Computed values

Ba2RuAgC [P4/mmm, No. 123] by PBEsol+DMFT → Sommerfeld coefficient γ 8.790 mJ/(mol K²)
SrCoCuGe2 [I-4m2, No. 119] by PBEsol+DMFT → Sommerfeld coefficient γ 17.135 mJ/(mol K²)
TaCrAlC [P63mc, No. 186] by DFT-r2SCAN → formation energy relative to the convex hull 150 meV per atom, cohesive energy 5.97 eV per atom, electronic DOS g(E_F) 0.34 per eV per atom, band-structure Sommerfeld coefficient γ_band 3.20 mJ/(mol K²), mass per unit volume 8.58 g/cm³, formation energy with SOC -0.312 eV per atom
ErCuSn [P63/mmc, No. 194] by DFT-r2SCAN (remark: 4f levels left out) → formation energy relative to the convex hull 80 meV per atom, electronic DOS g(E_F) 0.28 per eV per atom, band-structure Sommerfeld coefficient γ_band 2.01 mJ/(mol K²), mass per unit volume 9.17 g/cm³, formation energy with SOC -0.603 eV per atom
Cu3NiTeSe3 [R3m, No. 160] by PBEsol+DMFT → Sommerfeld coefficient γ 11.136 mJ/(mol K²)
ZrPt6Ga [P4/mmm, No. 123] by DFT-r2SCAN → formation energy relative to the convex hull 0.0 meV per atom, cohesive energy 6.13 eV per atom, electronic DOS g(E_F) 0.50 per eV per atom, band-structure Sommerfeld coefficient γ_band 9.44 mJ/(mol K²), mass per unit volume 17.7 g/cm³, formation energy with SOC -0.773 eV per atom
SrYTe2 [P4/mmm, No. 123] by r²SCAN+rVV10 → formation energy relative to the convex hull 88 meV per atom, cohesive energy 4.54 eV per atom, electronic DOS g(E_F) 0.36 per eV per atom, band-structure Sommerfeld coefficient γ_band 3.36 mJ/(mol K²), mass per unit volume 5.56 g/cm³, formation energy with SOC -1.712 eV per atom
VPt6Au [P4/mmm] by DFT-r2SCAN → formation energy relative to the convex hull 17 meV per atom, cohesive energy 5.56 eV per atom, electronic DOS g(E_F) 1.05 per eV per atom, band-structure Sommerfeld coefficient γ_band 19.76 mJ/(mol K²), mass per unit volume 19.33 g/cm³, formation energy with SOC -0.273 eV per atom
Hf6Ru7Ga16 [Fm-3m, No. 225] by DFT-r2SCAN → formation energy relative to the convex hull 94 meV per atom, cohesive energy 4.86 eV per atom, electronic DOS g(E_F) 0.44 per eV per atom, band-structure Sommerfeld coefficient γ_band 30.2 mJ/(mol K²), mass per unit volume 10.43 g/cm³, formation energy with SOC -0.456 eV per atom
La4Mg3Ni [P4/mmm, No. 123] by DFT-r2SCAN → formation energy relative to the convex hull 54 meV per atom, cohesive energy 3.31 eV per atom, electronic DOS g(E_F) 0.77 per eV per atom, band-structure Sommerfeld coefficient γ_band 14.56 mJ/(mol K²), mass per unit volume 4.93 g/cm³
Y2As4O9 [P-1, No. 2] by DFT-r2SCAN → vibrational contribution to the entropy at 50 K 32 J/(mol K), vibrational contribution to the entropy at 100 K 96 J/(mol K), vibrational contribution to the entropy at 200 K 226 J/(mol K), vibrational contribution to the entropy at 298 K 332 J/(mol K), vibrational contribution to the entropy at 600 K 556 J/(mol K), vibrational contribution to the entropy at 1000 K 740 J/(mol K)
RhPt6Zn [P4/mmm, No. 123] by DFT-r2SCAN → formation energy relative to the convex hull 14 meV per atom, cohesive energy 5.32 eV per atom, electronic DOS g(E_F) 0.99 per eV per atom, band-structure Sommerfeld coefficient γ_band 18.64 mJ/(mol K²), mass per unit volume 18.64 g/cm³, formation energy with SOC -0.181 eV per atom
Ca2MgAu [P4/mmm] by DFT-r2SCAN → formation energy relative to the convex hull 79 meV per atom, cohesive energy 2.78 eV per atom, electronic DOS g(E_F) 0.67 per eV per atom, band-structure Sommerfeld coefficient γ_band 6.28 mJ/(mol K²), mass per unit volume 4.61 g/cm³, formation energy with SOC -0.461 eV per atom
Ba2CoAuN [P4/mmm] by PBEsol+DMFT → Sommerfeld coefficient γ 29.420 mJ/(mol K²)
CaRh3As2 [C2/m] by DFT-r2SCAN → formation energy relative to the convex hull 21 meV per atom, cohesive energy 4.84 eV per atom, electronic DOS g(E_F) 0.38 per eV per atom, band-structure Sommerfeld coefficient γ_band 5.34 mJ/(mol K²), mass per unit volume 8.21 g/cm³
Mg5Pt2Bi2 [Cmce, No. 64] by DFT-r2SCAN → formation energy relative to the convex hull 87 meV per atom, cohesive energy 3.22 eV per atom, electronic DOS g(E_F) 0.27 per eV per atom, band-structure Sommerfeld coefficient γ_band 5.76 mJ/(mol K²), mass per unit volume 7.86 g/cm³, formation energy with SOC -0.481 eV per atom
Mg3In4Sn [C2/m] by DFT-r2SCAN → formation energy relative to the convex hull 112 meV per atom, cohesive energy 2.28 eV per atom, electronic DOS g(E_F) 0.44 per eV per atom, band-structure Sommerfeld coefficient γ_band 8.24 mJ/(mol K²), mass per unit volume 5.36 g/cm³, formation energy with SOC -0.030 eV per atom
ScMnPdPt [F-43m] by DFT-r2SCAN → formation energy relative to the convex hull 45 meV per atom, cohesive energy 5.15 eV per atom, electronic DOS g(E_F) 0.51 per eV per atom, band-structure Sommerfeld coefficient γ_band 4.80 mJ/(mol K²), mass per unit volume 10.19 g/cm³, formation energy with SOC -0.874 eV per atom
Ra2YPtO6 [Fm-3m] by DFT-r2SCAN → formation energy relative to the convex hull 0.0 meV per atom, cohesive energy 5.41 eV per atom, electronic DOS g(E_F) 0.54 per eV per atom, band-structure Sommerfeld coefficient γ_band 12.8 mJ/(mol K²), mass per unit volume 9.15 g/cm³, formation energy with SOC -2.453 eV per atom
Sr7Mg5Cd12As16 [P-3m1, No. 164], element: Mg by a learned potential, harmonic, on a structure that the potential relaxed and DFT didn't → edge ratio ν_high/ν_low of the lowest-lying vibrational band gap predicted by an ML potential (1 for a gapless spectrum) 1.07, zero-point energy from a machine-learned potential 24.9 meV per atom, vibrational entropy at 298 K by a learned potential 1572 J/(mol K), average vibrational frequency of Mg from a machine-learning potential 193 cm^-1
Sr3In4Pb [Cmcm, No. 63] by DFT-r2SCAN → formation energy relative to the convex hull 14 meV per atom, cohesive energy 2.86 eV per atom, electronic DOS g(E_F) 0.19 per eV per atom, band-structure Sommerfeld coefficient γ_band 3.52 mJ/(mol K²), mass per unit volume 6.10 g/cm³, formation energy with SOC -0.643 eV per atom
Ni4Ta2O9 [P-3c1] by r²SCAN+U → constant-volume heat capacity at 50 K 36 J/(mol K), constant-volume heat capacity at 100 K 112 J/(mol K), constant-volume heat capacity at 200 K 228 J/(mol K), constant-volume heat capacity at 298 K 288 J/(mol K), constant-volume heat capacity at 600 K 348 J/(mol K), constant-volume heat capacity at 1000 K 364 J/(mol K)
dicalcium cuprate (Ca2CuO3) [Immm, No. 71] by PET-OMAD-S (machine-learned potential) → lowest ω_opt(Γ) (< 0 if imaginary) 162.5 cm^-1, linear CTE α_avg (300 K) 13.85 ×10⁻⁶ K⁻¹, Grüneisen coefficient at a temperature of 300 K 1.657, constant-pressure heat capacity at room temperature 128.16 J/(mol K), 298.15 K entropy 129.90 J/(mol K)
SrCu2Ga3 [Cmcm, No. 63] by DFT-r2SCAN → formation energy relative to the convex hull 0.0 meV per atom, cohesive energy 3.39 eV per atom, electronic DOS g(E_F) 0.18 per eV per atom, band-structure Sommerfeld coefficient γ_band 2.58 mJ/(mol K²), mass per unit volume 6.57 g/cm³